Simulation summary

Q: What does N12 give for lead cadmium selenide (PbCd2Se3) [P3m1]?
A: The conventional cell volume is 380.1 Å³ and the number of atoms in the cell is 12.

Q: What does r2SCAN+rVV10 give for Ra2LaI4Br3 [P21]?
A: The conventional cell volume (Z = 2) is 790.4 Å³ and the volume per atom is 39.52 Å³.